Simulation summary

AuCu3-type YPd3; vdW-DF2; total spin moment 0.00 μB per formula unit